Computed values

Within r2SCAN+rVV10, Zn2(Se2)2·11H2O in P2_1, #4 is found to have a conventional cell volume (Z = 2) of 911.0 Å³ and a volume per atom of 11.68 Å³.
ZnCdGe2P2As2 in C2, #5 was studied in r2SCAN, where its volume of the unit cell equals 359.2 Å³ and its number of formula units Z equals 2.
BaLaMnO4 in I4mm, #107 was studied in r2SCAN+U+rVV10, where its unit cell volume equals 199.6 Å³ and its number of formula units Z equals 2.
Within r2SCAN, Nb2V3Mn in R-3m is found to have a unit cell volume (hexagonal axes, Z = 3) of 263.0 Å³.
Within r2SCAN, Pd4CuZn8 in Pmm2, #25 is found to have a unit cell volume (13 atoms) of 185.2 Å³.
Pt5CdP in P4/mmm, #123 was studied in r2SCAN, where its conventional cell volume (Z = 1) equals 109.9 Å³.
C5H8O4Se2 in P1, #1 was studied in r2SCAN+D4, where its conventional cell volume equals 227.6 Å³ and its number of formula units Z equals 1.
Within PBEsol, Be4SiGe3P2Sb2As4 in P1 is found to have a cell volume V of 320.6 Å³ and a number of atoms in the cell of 16.
Within HSE06, NaGeSb in P3m1, #156 is found to have a cell volume of 83.74 Å³, a number of formula units Z of 1 and a volume per atom of 27.91 Å³.
Within rVV10, MnIrO4 in Pmc2_1, #26 is found to have a cell volume of 137.4 Å³ and a number of atoms in the cell of 12.
ThRu2SiC in Cmcm, #63 was studied in r2SCAN, where its conventional cell volume (20 atoms) equals 316.0 Å³.
Within PBEsol, Zr6Ta3Ir2Rh in Cmmm, #65 is found to have a cell volume (24 atoms) of 442.4 Å³.
WMn3B4 in Pm, #6 was studied in r2SCAN, where its unit cell volume equals 72.48 Å³, its number of formula units Z equals 1 and its volume per atom equals 9.060 Å³.
Within HSE06, ZnGa4As4S in R3m, #160 is found to have a unit cell volume (hexagonal axes, 30 atoms) of 673.8 Å³.
Within MACE-MPA-0 (machine-learned potential), Ba4GaTaO8 in C2/m, #12 is found to have a unit cell volume (Z = 2) of 457.8 Å³ and a volume per atom of 16.35 Å³.
HgSe2 in C2/m, #12 was studied in optB86b-vdW, where its cell volume V (6 atoms) equals 168.8 Å³ and its volume per atom equals 28.13 Å³.